compound & space group & system & method & remark & hole deformation potential [eV] \\
\hline
rhombohedral TlErTe$_2$ & R$\bar{3}$m & temperature: 600, carriers: holes, doping: 19 & r²SCAN & 4f levels left out & 3.4 \\